compound	symmetry	method	remark	mixing energy relative to SrS and SrTe in the Fm-3m structure [meV per atom]
Sr4TeS3	Pm-3m	PBE+D3(BJ)	doubtful: it includes the strain energy of another functional's geometry	75.15